{"compound": "PdThPH", "space_group": "P6̄m2", "method": "r2SCAN", "energy above hull [meV/atom]": 0.0, "cohesive energy [eV/atom]": 5.02, "states at Fermi level [per eV per atom]": 0.14, "unenhanced Sommerfeld coefficient [mJ/(mol K²)]": 1.32, "density [g/cm³]": 9.85, "formation energy with spin-orbit coupling [eV/atom]": -1.075}
{"compound": "Ni₅Sc", "space_group": "Cmmm", "method": "PBEsol+DMFT", "electronic heat capacity coefficient γ [mJ/(mol K²)]": 34.272}
{"compound": "GaPt₆Y₂", "space_group": "C2/m", "method": "r2SCAN", "energy above hull [meV/atom]": 0.0, "cohesive energy [eV/atom]": 6.08, "states at Fermi level [per eV per atom]": 0.47, "unenhanced Sommerfeld coefficient [mJ/(mol K²)]": 9.90, "density [g/cm³]": 14.49, "formation energy with spin-orbit coupling [eV/atom]": -1.027}
{"compound": "Ni₃CoY₂Si₂Ge₂", "space_group": "I2₁2₁2₁", "method": "PBEsol+DMFT", "electronic heat capacity coefficient γ [mJ/(mol K²)]": 21.01}
{"compound": "pure Au₇In₃", "method": "r2SCAN", "volume change on forming from the elements [%]": -4.80, "heat of formation [kJ/mol]": -163.8, "energy above competing phases [kJ/mol]": -3.4, "Young's modulus [GPa]": 64.800, "bulk modulus [GPa]": 113.0, "shear modulus [GPa]": 23.1}
{"compound": "YSc₄N₅", "space_group": "I4/m", "method": "PBEsol", "entropy at 298.15 K [J/(mol K)]": 166.6}
{"compound": "Hf2V4Ge3C3", "space_group": "C2/c", "method": "r2SCAN", "energy above hull [meV/atom]": 33, "cohesive energy [eV/atom]": 6.13, "states at Fermi level [per eV per atom]": 0.59, "unenhanced Sommerfeld coefficient [mJ/(mol K²)]": 16.7, "density [g/cm³]": 8.69, "formation energy with spin-orbit coupling [eV/atom]": -0.637}
{"compound": "SnAu₂Cu₂", "space_group": "P4/mbm", "method": "r2SCAN", "energy above hull [meV/atom]": 89, "cohesive energy [eV/atom]": 3.57, "states at Fermi level [per eV per atom]": 0.25, "unenhanced Sommerfeld coefficient [mJ/(mol K²)]": 2.90, "density [g/cm³]": 12.95, "formation energy with spin-orbit coupling [eV/atom]": 0.009}
{"compound": "amorphous InSnZnOx (In:Sn:Zn = 34:34:32)", "method": "r²SCAN+rVV10", "remark": "a learned potential made the glass", "vibrational entropy at 300 K [k_B per atom]": 2.61, "zero-point energy [meV/atom]": 62.6}
{"compound": "SnGaCu", "space_group": "F4̄3m", "method": "PBEsol", "lowest optical phonon at the zone centre (negative if imaginary) [cm⁻¹]": 129.3, "mean linear thermal expansion coefficient at 300 K [10⁻⁶/K]": 17.89, "mean Grüneisen parameter at 300 K": 1.988, "heat capacity at constant pressure at 300 K [J/(mol K)]": 75.48, "entropy at 298.15 K [J/(mol K)]": 122.31}
{"compound": "LiSrNiF6", "space_group": "P-31c", "method": "r²SCAN+U", "vibrational entropy (50 K) [J/(mol K)]": 21.6, "vibrational entropy (100 K) [J/(mol K)]": 65.7, "vibrational entropy (200 K) [J/(mol K)]": 154.8, "vibrational entropy (298 K) [J/(mol K)]": 225.0, "vibrational entropy (600 K) [J/(mol K)]": 368.1, "vibrational entropy (1000 K) [J/(mol K)]": 479.7}
{"compound": "Th₂RbSe₆", "space_group": "Immm", "method": "r²SCAN+rVV10", "energy above hull [meV/atom]": 0.0, "cohesive energy [eV/atom]": 5.00, "states at Fermi level [per eV per atom]": 0.08, "unenhanced Sommerfeld coefficient [mJ/(mol K²)]": 1.71, "density [g/cm³]": 6.42, "formation energy with spin-orbit coupling [eV/atom]": -1.695}
{"compound": "GaAl3N4", "space_group": "Cm", "method": "PET-OMAD-S (machine-learned potential)", "lowest optical phonon at the zone centre (negative if imaginary) [cm⁻¹]": 174.7, "mean linear thermal expansion coefficient at 300 K [10⁻⁶/K]": 3.129, "mean Grüneisen parameter at 300 K": 0.721, "heat capacity at constant pressure at 300 K [J/(mol K)]": 128.72, "entropy at 298.15 K [J/(mol K)]": 97.68}
{"compound": "BiSn₃As₄", "space_group": "Cmmm", "method": "r²SCAN+rVV10", "energy above hull [meV/atom]": 29, "cohesive energy [eV/atom]": 3.20, "states at Fermi level [per eV per atom]": 0.36, "unenhanced Sommerfeld coefficient [mJ/(mol K²)]": 6.80, "density [g/cm³]": 7.41, "formation energy with spin-orbit coupling [eV/atom]": -0.033}
{"compound": "Mn₂CaRbBr₈", "space_group": "P3̄", "method": "r²SCAN+U+rVV10", "energy above hull [meV/atom]": 117, "states at Fermi level [per eV per atom]": 0.80, "unenhanced Sommerfeld coefficient [mJ/(mol K²)]": 22.6, "density [g/cm³]": 3.74}
{"compound": "Ir8Rh2Co", "space_group": "C2/m", "system": "(001) surface, 5.8 Å film", "method": "PBEsol+DMFT", "electronic heat capacity coefficient γ [mJ/(mol K²)]": 69.23}